Calculated properties

formula	space group	case	method	total DOS mass m_d* at room temperature [mₑ]	effective DOS at room temperature [×10¹⁹ per cm³]	calculated Seebeck coefficient S at room temperature and 1 × 10¹⁸ cm⁻³ [uV/K]	modelled peak thermoelectric power factor at room temperature [μW/(cm K²)]	ε_inf	ε_s
AgCd2GaSe4	I-42m, tetragonal	conduction electrons	PBEsol on HSE06 bands	0.12	0.10	-210	7.8	6.70	10.0